Calculated properties

Crystal, Symmetry, Theory, Computed band gap [eV]
Cl6FeMnTl2, C2/m, HSE06, 3.47